Calculated properties

MnCaSeO4 (C2/c) by the learned potential PET-OMATPES, at its own relaxed structure and not DFT's → MLIP-relaxed volume 16.63 A^3/atom, formation energy ΔEf with structures relaxed and evaluated by a machine-learned interatomic potential -1.891 eV/atom, MLIP energy above competing phases (MLIP-relaxed structures) 213 meV per atom
GeSiB5 (Cm) by DFT-r2SCAN → heat of formation 0.00 eV/atom
scandium vanadate (Cmcm), oxygen vacancy (Vac_O), on the 8f position with (x, y, z) = (0, 0.24, 0.04) by r2SCAN with HSE06 band edges (remark: further charges may be stable) → trap level Et − Ev (2+/1+) 2.25 eV, trap depth Ec − Et (2+/1+) 2.37 eV, trap level Et − Ev (1+/0) 3.68 eV, trap depth Ec − Et (1+/0) 0.95 eV
SrLa2GaN (P4/mmm) by r2SCAN+rVV10 → reflectivity (450 nm) 45 %, reflectivity (550 nm) 48 %, reflectivity (633 nm) 51 %, reflectivity (650 nm) 51 %